First-principles data

Formula & Space group & Case & Theory & Remark & Result \\
\hline
Ca$_{8}$Ga$_{2}$Sn & C2/m, No. 12 & - & r²SCAN & - & partial DOS of Ca 3d states at E$_{F}$ per eV and Ca atom 0.36; partial DOS of Ga 4s states at E$_{F}$ per eV and Ga atom 0.016; partial DOS of Ga 4p states at E$_{F}$ per eV and Ga atom 0.15; partial DOS of Sn 5s states at E$_{F}$ per eV and Sn atom 0.018; partial DOS of Sn 5p states at E$_{F}$ per eV and Sn atom 0.11 \\
Al$_{4}$Rh$_{2}$Ru & Cmmm, No. 65 & - & HSE06 & - & calculated bandgap energy 0.00 eV \\
NiGa5 & I4/mcm & - & r²SCAN & - & square root of the c-axis mean-square displacement (MSD) of Ni at 298 K 0.082 angstrom; rms displacement of Ni perpendicular to c at 298 K 0.085 angstrom; square root of the c-axis mean-square displacement (MSD) of Ga at 298 K 0.101 angstrom; rms displacement of Ga perpendicular to c at 298 K 0.109 angstrom \\
C$_{10}$H$_{14}$Cl$_{2}$N$_{8}$O$_{3}$ & P-1, No. 2 & - & r²SCAN+rVV10 & - & mean C Bader volume 6.6 Å^3; mean H Bader volume 4.7 Å^3; mean O Bader volume 18.0 Å^3; mean N Bader volume 14.4 Å^3; mean Cl Bader volume 30.2 Å^3 \\
In$_{4}$Sr & C2/m, No. 12 & - & r²SCAN & - & mean atomic volume 28.5 A^3/atom \\
La-Sr-Zr-O glass (cation ratio La:Sr:Zr = 40:36:24) & - & - & r²SCAN+rVV10 & a learned potential made the glass & Born effective charge averaged over La atoms 4.00 e; Born effective charge averaged over O atoms -2.49 e; Born effective charge averaged over Sr atoms 2.48 e; Born effective charge averaged over Zr atoms 4.57 e \\
HfZr3C4 & Pm-3m & - & r²SCAN & - & L* value 72; CIELAB a* 1; yellowness (b*) 5; CIELAB chroma 5 \\
TaW3Se6Te2 & P-6m2 & - & HSE06+D3(BJ) & - & calculated bandgap energy 0.00 eV \\
Cu7Au3Ga4 & C2/m & - & r²SCAN & - & real part of the dielectric function at 633 nm -10; absorptive part ε$_{2}$ of the complex permittivity for 633 nm light 15 \\
MnS$_{5}$Sr$_{2}$Y & Cmc2$_{1}$, No. 36 & at 300 K & r²SCAN & - & phononic part of the thermal conductivity 1.4 W/(m K); k$_{L}$ (no isotope scattering) 1.4 W/(m K); lattice thermal conductivity including grain-boundary scattering (100 nm grains) 1.2 W/(m K); thermal diffusivity due to phonons 0.89 mm²/s; volumetric heat capacity at constant volume 1.61 MJ/(m³ K); heat-capacity-weighted anharmonic linewidth-to-frequency ratio in percent 3.0 \\
Cm$_{2}$PoO$_{2}$ & I4/mmm, No. 139 & - & r²SCAN shifted to the HSE06 gap & - & refractive index perpendicular to the c axis at 589 nm 3.43; refractive index for 589 nm light polarised parallel to the c-axis 2.87 \\
YScO3 & Ibca & self-trapped electron & r²SCAN & - & E$_{trap}$ 0.47 eV; depth of the level below the bottom of the conduction band 1.64 eV; lattice distortion energy 1.17 eV \\
MgSiAs$_{2}$(101) on top of ZnSnP$_{2}$(101), fit 2 & - & - & HSE06 & not checked against measurements & valence band offset of MgSiAs$_{2}$ with respect to ZnSnP$_{2}$ -0.10 eV; conduction band offset of MgSiAs$_{2}$ with respect to ZnSnP$_{2}$ -0.07 eV \\
Al$_{4}$Pd$_{3}$Pt & R3, No. 146 & - & r²SCAN & - & shear modulus G 78.2 GPa; Young's modulus 204 GPa; Poisson ratio 0.31; mass per unit volume 8.96 g/cm3; bulk modulus 176 GPa; universal elastic anisotropy index 0.02 \\
MgRu$_{4}$Si$_{3}$ & P4/mmm, No. 123 & - & r²SCAN & - & bandwidth of hyperbolic dispersion 0.00 eV; average imaginary part of the interband relative permittivity (800–2500 nm) 5.1 \\
HPbS & P2$_{1}$/c, No. 14 & - & r²SCAN+SOC & - & hole-band spin splitting 0.00 meV; valence-band linear Rashba/Dresselhaus spin-splitting coefficient 0.00 eV Å; magnitude of the conduction-band spin splitting 0.00 meV; coefficient α of the linear-in-k spin splitting in the conduction band 0.00 eV Å \\
LaSi$_{2}$SrZn$_{2}$ & P-3m1, No. 164 & - & MS0 & doubtful: the average over energy may be far from the value at the Fermi level itself, and can even change the other way & N(E) within ~0.2 eV of E$_{F}$ 0.364 states/eV per atom \\
Al$_{3}$As$_{6}$In$_{4}$P & R3m, No. 160 & - & TM & - & calculated bandgap energy 0.75 eV \\
InIr$_{2}$Te$_{3}$ & P-3m1, No. 164 & - & r²SCAN+rVV10 & - & D(E$_{F}$) 0.58 per eV per atom \\
Sc$_{2}$O$_{3}$(110) on top of BAs(110) & - & - & r²SCAN+rVV10 & - & work of separation per unit area 1.76 J m-2; shortest interfacial contact distance 1.48 angstrom; interfacial dipole shift -3.53 eV \\
CrGeS3 & P21/m & at 600 K & r²SCAN+rVV10 & - & size of cubic forces relative to harmonic forces in per cent for classical thermal motion 24; percentage contribution of four-phonon processes to the scattering of heat-carrying phonons 20; tunnelling contribution as a percentage of thermal conductivity 5 \\
CdZrIrNi & F-43m & - & HSE06 & - & formation energy per atom -0.43 eV/atom \\
CdCu$_{2}$Se$_{3}$SnTe & Cm, No. 8 & - & optB88-vdW & - & mean atomic volume 26.7 A^3/atom \\
Al$_{3}$CuGa$_{2}$Mg$_{3}$ & P-62m, No. 189 & - & PBEsol & - & formation energy per atom -0.16 eV/atom \\